Calculated properties

We ran r²SCAN on GaRhF6 (R-3) (at 300 K) and found that its median free path (heat carriers) is 45 nm, its median speed (heat carriers) is 3.6 km/s and its median lifetime (heat carriers) is 12 ps.
We ran r2SCAN+U on monoclinic MgNiO₆Si₂ (C2/c, #15) (calculated at 600 K) and found that its median free path (heat carriers) is 18 nm, its median speed (heat carriers) is 4.4 km/s and its median lifetime (heat carriers) is 3.8 ps.